r2SCAN predicts that SrCa₂MgAu₄ in R3̄m has a wavelength at the reflectance minimum of 480 nm and a dip reflectivity R_dip of 53 %.
r2SCAN gives TiVCrFe in P4mm a wavelength at the reflectance minimum of 530 nm and a dip reflectivity R_dip of 52 %.
r2SCAN gives BaLaPd₈B₂ in P6/mmm a wavelength at the reflectance minimum of 720 nm and a dip reflectivity R_dip of 48 %.
r2SCAN predicts that La₂ScIr₄As₃ in P4̄m2 has a wavelength at the reflectance minimum of 550 nm and a dip reflectivity R_dip of 42 %.
r2SCAN predicts that scandium monosulphide in P6₃/mmc has a wavelength at the reflectance minimum of 400 nm and a dip reflectivity R_dip of 8 %.
r2SCAN predicts that Sc₅RhIr₄ in P4/mmm has a wavelength at the reflectance minimum of 410 nm and a dip reflectivity R_dip of 27 %.
r2SCAN predicts that Ti₂TaAuC in P4/mmm has a wavelength at the reflectance minimum of 700 nm and a dip reflectivity R_dip of 46 %.
r2SCAN predicts that TiFeNi2 in P4/mmm has a wavelength at the reflectance minimum of 420 nm and a dip reflectivity R_dip of 58 %.
r2SCAN+rVV10 gives SrHfAs₂ in R3m a wavelength at the reflectance minimum of 450 nm and a dip reflectivity R_dip of 29 %.
r2SCAN predicts that Ra₂LuIrO₆ in Fm3̄m has a wavelength at the reflectance minimum of 420 nm and a dip reflectivity R_dip of 8 %.
r2SCAN gives Cr₂CAs in R3̄m a wavelength at the reflectance minimum of 400 nm and a dip reflectivity R_dip of 46 %.
r2SCAN gives YZrNi₄Ga₂ in P6̄m2 a wavelength at the reflectance minimum of 410 nm and a dip reflectivity R_dip of 42 %.
r2SCAN gives Hf2TcIr in Fm-3m a wavelength at the reflectance minimum of 430 nm and a dip reflectivity R_dip of 48 %.
r2SCAN predicts that Mg₂Pd₄SnSb in R3̄m has a wavelength at the reflectance minimum of 610 nm and a dip reflectivity R_dip of 22 %.
r2SCAN gives CaRh₃ZnSi in P6̄m2 a wavelength at the reflectance minimum of 600 nm and a dip reflectivity R_dip of 61 %.
r2SCAN predicts that Y2Cu3AuAl4 in P-4m2 has a wavelength at the reflectance minimum of 520 nm and a dip reflectivity R_dip of 38 %.